Simulation summary

Calculations on the (001) surface of BaMg2Au (space group Cmcm) (16.8 Å film) with PBEsol yield a D(E) averaged from about 0.2 eV below to about 0.2 eV above EF of 0.542 states/eV per atom. Calculations on TiNb3C2N2 (space group I4/mmm, tetragonal) with optB88-vdW yield a D(E) averaged from about 0.2 eV below to about 0.2 eV above EF of 0.411 states/eV per atom. Calculations on ZnCo2Ga (space group Fm-3m, cubic) with PBEsol (remark: doubtful: the average over energy may be far from the value at the Fermi level itself, and can even change the other way) yield a D(E) averaged from about 0.2 eV below to about 0.2 eV above EF of 0.590 states/eV per atom. With r²SCAN, we obtain for Sc2CoAg (space group P4/mmm) (at 1.5 GPa) a D(E) averaged from about 0.2 eV below to about 0.2 eV above EF of 0.582 states/eV per atom, a Fermi-surface average of vF of 4.819 10⁵ m/s, a spin polarization near EF of 20.26 % and a maximum spin magnetic moment on a single atom of 1.349 Bohr magnetons. With MS-B86bl, we obtain for Sc3CoCu2 (space group P4/mmm, tetragonal) a D(E) averaged from about 0.2 eV below to about 0.2 eV above EF of 0.626 states/eV per atom, a spin polarization near EF of 10.80 % and a maximum spin magnetic moment on a single atom of 1.132 Bohr magnetons. Calculations on Ti2SnN (space group P63/mmc, hexagonal) (-2% isotropic strain within the (0001) plane) with AM05 yield a D(E) averaged from about 0.2 eV below to about 0.2 eV above EF of 0.662 states/eV per atom. With r2SCAN-L, we obtain for RhPt3Pd2 (space group P4/mmm, tetragonal) a D(E) averaged from about 0.2 eV below to about 0.2 eV above EF of 1.970 states/eV per atom. With r²SCAN, we obtain for YLaIrZn (space group F-43m, cubic) a D(E) averaged from about 0.2 eV below to about 0.2 eV above EF of 0.501 states/eV per atom, a Fermi-surface average of vF of 6.029 10⁵ m/s, a free-carrier plasma energy averaged over all directions of 4.707 eV and a (ρλ)_avg over directions of 13.76 10⁻¹⁶ Ω m². With r²SCAN, we obtain for a (110)-oriented surface of Sr4GaBi (space group C2/c, monoclinic) (15.1 Å slab) (remark: doubtful: a label or description may not fit the structure that was computed) a D(E) averaged from about 0.2 eV below to about 0.2 eV above EF of 0.487 states/eV per atom. With AM05, we obtain for PbGe2 (space group P-3m1, trigonal) a D(E) averaged from about 0.2 eV below to about 0.2 eV above EF of 0.153 states/eV per atom. With r2SCAN+rVV10, we obtain for Hf2TaSe4Te2 (space group P3m1) a D(E) averaged from about 0.2 eV below to about 0.2 eV above EF of 0.352 states/eV per atom. Calculations on TiCo2Al2 (space group I4/mmm) with r²SCAN yield a D(E) averaged from about 0.2 eV below to about 0.2 eV above EF of 0.693 states/eV per atom, a spin polarization near EF of -46.28 % and a maximum spin magnetic moment on a single atom of 1.707 Bohr magnetons. Calculations on Ni3Sn (space group Fm-3m, cubic) with LAK yield a D(E) averaged from about 0.2 eV below to about 0.2 eV above EF of 0.724 states/eV per atom and a Fermi-surface average of vF of 4.579 10⁵ m/s. With AM05, we obtain for TaMo2W3Al2 (space group C2) a D(E) averaged from about 0.2 eV below to about 0.2 eV above EF of 0.310 states/eV per atom. With v2-sregTM, we obtain for MoAu7 (space group P-6m2, hexagonal) a D(E) averaged from about 0.2 eV below to about 0.2 eV above EF of 0.612 states/eV per atom. With PBEsol, we obtain for Sr2PtPdPb4 (space group Amm2, orthorhombic) a D(E) averaged from about 0.2 eV below to about 0.2 eV above EF of 0.394 states/eV per atom. With r²SCAN, we obtain for GdCu2 (space group Imma) (+3% biaxial strain in the (001) plane) a D(E) averaged from about 0.2 eV below to about 0.2 eV above EF of 0.661 states/eV per atom, a spin polarization near EF of 14.48 %, a maximum spin magnetic moment on a single atom of 7.181 Bohr magnetons, an E(ε) − E(0) of 9.532 meV per atom and an average in-plane normal stress (+ tensile, − compressive) of 2.805 GPa. With LDA, we obtain for ZrVPb (space group I4/mmm, tetragonal) (lattice fixed to that of ZrVSb) a D(E) averaged from about 0.2 eV below to about 0.2 eV above EF of 0.761 states/eV per atom. With r²SCAN, we obtain for Heusler TiPd2Sn (space group Fm-3m) a D(E) averaged from about 0.2 eV below to about 0.2 eV above EF of 0.579 states/eV per atom, a Fermi-surface average of vF of 3.711 10⁵ m/s, a free-carrier plasma energy averaged over all directions of 3.785 eV and a (ρλ)_avg over directions of 14.02 10⁻¹⁶ Ω m². With PBEsol, we obtain for ordered Hf0.5Zr0.5Fe2 (space group F-43m, cubic) (-1% [001] uniaxial strain) a D(E) averaged from about 0.2 eV below to about 0.2 eV above EF of 0.878 states/eV per atom, a spin polarization near EF of -16.52 %, a maximum spin magnetic moment on a single atom of 1.688 Bohr magnetons, a magnetocrystalline anisotropy energy (MAE, easy axis positive) of -0.010 meV per atom, a MCA energy density (+ easy axis, − easy plane) of -0.116 MJ/m³ and a mL (most magnetic element) of 0.050 Bohr magnetons. With HSE06, we obtain for Ga5SiTe4 (space group I4/m, tetragonal) a D(E) averaged from about 0.2 eV below to about 0.2 eV above EF of 0.216 states/eV per atom. With optB88-vdW, we obtain for Hf2TiN (space group Cmmm) (on the lattice of Hf2ZrN) a D(E) averaged from about 0.2 eV below to about 0.2 eV above EF of 0.661 states/eV per atom and a Fermi-surface average of vF of 2.831 10⁵ m/s. Calculations on WReS3Te (space group P3m1, trigonal) with optB88-vdW yield a D(E) averaged from about 0.2 eV below to about 0.2 eV above EF of 0.403 states/eV per atom. Calculations on MoRhNiAg (space group P4mm, tetragonal) with optPBE-vdW yield a D(E) averaged from about 0.2 eV below to about 0.2 eV above EF of 1.256 states/eV per atom and a Fermi-surface average of vF of 2.672 10⁵ m/s.